Simulation summary

vdW-DF-cx gives MgVI4 in P2/m (remark: another spin order may be lower) a magnetic moment per formula unit of 3.0 μB.